Calculated properties

We ran r²SCAN on InPtMg₃ [C2/m, no. 12] and found that its mean Bader charge (Mg) is 1.49 e, its mean Bader charge (Pt) is -2.90 e and its mean Bader charge (In) is -1.58 e.
We ran r²SCAN+rVV10 on In₅TlI₆ [C2/m, no. 12] and found that its mean Bader charge (Tl) is 0.58 e, its mean Bader charge (In) is 0.63 e and its mean Bader charge (I) is -0.62 e.
When (NH4)2ZnF4 [P21/c] is calculated with r²SCAN+rVV10, the mean Bader charge (N) is -1.20 e, the mean Bader charge (H) is 0.51 e, the mean Bader charge (Zn) is 1.51 e and the mean Bader charge (F) is -0.80 e.
We ran r²SCAN+rVV10 on ZnMgSe₂ [Pna2₁, no. 33] and found that its mean Bader charge (Mg) is 1.65 e, its mean Bader charge (Zn) is 0.84 e and its mean Bader charge (Se) is -1.25 e.
When Al₆CoLa [P4/mmm, no. 123] is calculated with r²SCAN, the mean Bader charge (La) is 1.29 e.
We ran r²SCAN+rVV10 on Nb₃In₂Se₄S₂ [P6̄m2, no. 187] and found that its mean Bader charge (In) is 0.54 e, its mean Bader charge (Nb) is 1.47 e, its mean Bader charge (Se) is -0.82 e and its mean Bader charge (S) is -1.11 e.
We ran r²SCAN on CuNi₂Sr [R3̄m, no. 166] and found that its mean Bader charge (Sr) is 1.33 e, its mean Bader charge (Ni) is -0.48 e and its mean Bader charge (Cu) is -0.37 e.
We ran r²SCAN+rVV10 on InAg₂BaTe₄ [I4̄2m, no. 121] and found that its mean Bader charge (Ag) is 0.19 e, its mean Bader charge (Ba) is 1.43 e, its mean Bader charge (In) is 0.80 e and its mean Bader charge (Te) is -0.65 e.
We ran r²SCAN on Ta₃O₂ [Aem2, no. 39] and found that its mean Bader charge (Ta) is 0.88 e and its mean Bader charge (O) is -1.32 e.
When MnSrPF [P4/nmm, no. 129] is calculated with r²SCAN, the mean Bader charge (Sr) is 1.61 e, the mean Bader charge (Mn) is 0.81 e, the mean Bader charge (P) is -1.56 e and the mean Bader charge (F) is -0.87 e.
When AlGaMg₂ [P4/mmm, no. 123] is calculated with r²SCAN, the mean Bader charge (Mg) is 1.50 e, the mean Bader charge (Ga) is -1.75 e and the mean Bader charge (Al) is -1.25 e.
When In₂Mg₉Ba [I4₁/amd, no. 141] is calculated with r²SCAN, the mean Bader charge (Ba) is 1.11 e and the mean Bader charge (In) is -3.68 e.
When In₃CuP₂Te₂ [P4̄m2, no. 115] is calculated with r²SCAN+rVV10, the mean Bader charge (Cu) is 0.21 e, the mean Bader charge (In) is 0.90 e, the mean Bader charge (P) is -0.95 e and the mean Bader charge (Te) is -0.51 e.
We ran r²SCAN on AuPtNb₆ [Pm3̄, no. 200] and found that its mean Bader charge (Nb) is 0.65 e, its mean Bader charge (Pt) is -2.06 e and its mean Bader charge (Au) is -1.83 e.
When IrRh₅Ti₂ [Amm2, no. 38] is calculated with r²SCAN, the mean Bader charge (Ti) is 1.57 e, the mean Bader charge (Rh) is -0.47 e and the mean Bader charge (Ir) is -0.77 e.
When GaPd₁₄Cr [P4/mmm, no. 123] is calculated with r²SCAN, the mean Bader charge (Cr) is 1.05 e, the mean Bader charge (Pd) is -0.13 e and the mean Bader charge (Ga) is 0.74 e.
We ran r²SCAN on Fe₈Nb₃Y [P3m1, no. 156] and found that its mean Bader charge (Y) is 1.47 e, its mean Bader charge (Nb) is 0.75 e and its mean Bader charge (Fe) is -0.47 e.
When Sn₂Mg₃Ca [C2/m, no. 12] is calculated with r²SCAN, the mean Bader charge (Ca) is 1.42 e, the mean Bader charge (Mg) is 1.29 e and the mean Bader charge (Sn) is -2.65 e.
When orthorhombic K₂Co₂S₃O₁₂ is calculated with r²SCAN+U, the mean Bader charge (K) is 0.90 e, the mean Bader charge (Co) is 1.55 e, the mean Bader charge (S) is 4.10 e and the mean Bader charge (O) is -1.43 e.
We ran r²SCAN on InNb₄C₂S [P6̄m2, no. 187] and found that its mean Bader charge (Nb) is 1.40 e, its mean Bader charge (In) is -0.55 e, its mean Bader charge (C) is -1.90 e and its mean Bader charge (S) is -1.26 e.
We ran r²SCAN on SnNbTi [Cmcm, no. 63] and found that its mean Bader charge (Ti) is 0.96 e, its mean Bader charge (Nb) is 0.13 e and its mean Bader charge (Sn) is -1.09 e.
When delafossite RhPdO₂ is calculated with r²SCAN, the mean Bader charge (Pd) is 0.46 e, the mean Bader charge (Rh) is 1.40 e and the mean Bader charge (O) is -0.93 e.
When Fr₂SiS₄ [C2/m, no. 12] is calculated with r²SCAN+rVV10, the mean Bader charge (Fr) is 0.84 e, the mean Bader charge (Si) is 2.68 e and the mean Bader charge (S) is -1.09 e.
When Bi₃O₁₄P₃ [C2, no. 5] is calculated with r²SCAN, the mean Bader charge (Bi) is 2.16 e, the mean Bader charge (P) is 3.87 e and the mean Bader charge (O) is -1.29 e.